Computed values

InNbB₂O₆ in Pmn2₁, no. 31
functional: DFT-r2SCAN
remark: has imaginary modes; without LO-TO splitting
highest zone-center phonon: 1508 cm⁻¹

LaPtAu11 in C2/m
functional: DFT-r2SCAN
states at Fermi level with spin-orbit coupling: 0.30 per eV per atom